1. Y4SnAsS2 (P2/m): PBEsol unit cell volume (Z = 1) 186.6 Å³, volume per atom 23.32 Å³
2. cubic YOF (F-43m, No. 216): HSE06 unit cell volume 155.4 Å³, number of formula units Z 4
3. SiAs (I4mm, No. 107): r²SCAN+rVV10 unit cell volume 73.31 Å³, number of formula units Z 2, volume per atom 18.33 Å³
4. Cs2Sn2Te2Se (C2/m, No. 12): r²SCAN+rVV10 unit cell volume (14 atoms) 550.3 Å³
5. DyMgIn (P-62m, No. 189): r2SCAN unit cell volume (Z = 3) 226.6 Å³, volume per atom 25.18 Å³
6. V2Co3Ni (C2): MACE-MPA-0 (machine-learned potential) unit cell volume 136.1 Å³, number of formula units Z 2
7. TiV2Ge (P4_2/mmc, No. 131): r2SCAN unit cell volume (Z = 2) 116.9 Å³
8. MgRuF6 (R-3): r2SCAN unit cell volume (hexagonal axes) 300.5 Å³, number of atoms in the cell 24, volume per atom 12.52 Å³
9. Mo2Co (Fm-3m, No. 225): MACE-MPA-0 (machine-learned potential) (remark: not the ground state) unit cell volume 185.6 Å³, number of formula units Z 4
10. BeAg2SnTe4 (P1): r2SCAN unit cell volume (16 atoms) 487.8 Å³
11. Sn2Ta2O7 (Fd-3m, No. 227): B3LYP unit cell volume (88 atoms) 1233 Å³
12. Cd5Ga2Se8 (I-4m2): r²SCAN+rVV10 unit cell volume (Z = 2) 807.9 Å³